r2SCAN+rVV10 run on In2VTe4 in P-3m1 (remark: the magnetic order is undecided) finished: magnetic moment = 0.00 μB/formula unit
r²SCAN run on FeCoNiGa in F-43m finished: magnetic moment = 5.4 μB/formula unit
r²SCAN run on Fe5Sn in Cmmm finished: magnetic moment = 13.1 μB/formula unit
HSE run on LiBiO3 in Pccn finished: magnetic moment = 0.00 μB/formula unit
r²SCAN run on Heusler Ru2NbGa in Fm-3m, cubic finished: magnetic moment = 0.00 μB/formula unit
r2SCAN+rVV10 run on RbSnBSe3 in Cm, monoclinic finished: magnetic moment = 0.00 μB/formula unit
r²SCAN run on LiCaPuO5 in C2/c, monoclinic finished: magnetic moment = 0.00 μB/formula unit
r²SCAN run on TaZnCN in P3m1, trigonal finished: magnetic moment = 0.00 μB/formula unit
r2SCAN+rVV10 run on BiRh3S6 in P2/c finished: magnetic moment = 0.00 μB/formula unit
r2SCAN+rVV10 run on LiCuBr2 in I41/amd, tetragonal finished: magnetic moment = 0.00 μB/formula unit
r²SCAN run on Mg2TiSiO6 in R3, rhombohedral finished: magnetic moment = 0.00 μB/formula unit
r²SCAN run on SrSiF6 in Fm-3m, cubic finished: magnetic moment = 0.00 μB/formula unit
r²SCAN run on perovskite Mn2FeSbO6 finished: magnetic moment = 5.0 μB/formula unit
r²SCAN run on NbNiSn in F-43m, cubic finished: magnetic moment = 0.00 μB/formula unit
r²SCAN run on ScMnAsO in P4/nmm, tetragonal finished: magnetic moment = 0.00 μB/formula unit
r²SCAN run on Rb2LiMoF6 in Fm-3m, cubic (remark: other calculations of this phase find no net moment) finished: magnetic moment = 3.0 μB/formula unit
r²SCAN run on Gd6MgSi2S14 in P3 finished: magnetic moment = 0.00 μB/formula unit
r2SCAN+rVV10 run on CaMgSiO4 in I-4, tetragonal finished: magnetic moment = 0.00 μB/formula unit
r2SCAN+rVV10 run on TlCu3O2 in P-3m1, trigonal finished: magnetic moment = 0.00 μB/formula unit
HSE run on Mg3V2O8 in R-3m finished: magnetic moment = 0.00 μB/formula unit
r²SCAN run on GaAl3Ge2SbAs3 in R3m, rhombohedral finished: magnetic moment = 0.00 μB/formula unit
r2SCANh run on ZnAsP in Pna21, orthorhombic finished: magnetic moment = 0.00 μB/formula unit
r2SCAN+rVV10 run on Cs12Ag5BiCuV5Te24 in P1, triclinic finished: magnetic moment = 0.00 μB/formula unit
r²SCAN run on NaTiAlTaO6 in R3, rhombohedral (remark: another spin order may be lower) finished: magnetic moment = 1.0 μB/formula unit
GGA-PBEsol run on Fe5W3 in R32 (remark: another spin order may be lower) finished: magnetic moment = 6.19 μB/formula unit
GGA-PBEsol run on TiRuO3 in R-3, rhombohedral finished: magnetic moment = 0.00 μB/formula unit
optB88-vdW run on Ca2IrNi in R3m, rhombohedral finished: magnetic moment = 0.00 μB/formula unit
GGA-PBEsol run on Cr2Co3Cu in P4/mmm, tetragonal finished: magnetic moment = 0.50 μB/formula unit
PBE+U run on GdRuB4 in Pbam (remark: another spin order may be lower) finished: magnetic moment = 7.00 μB/formula unit
LDA run on CsCl-type CoSi finished: magnetic moment = 0.27 μB/formula unit
r2SCAN+rVV10 run on Ni5Ge in C2/m, monoclinic finished: magnetic moment = 1.84 μB/formula unit
r2SCAN+rVV10 run on KTaS5 in P21 finished: magnetic moment = 0.00 μB/formula unit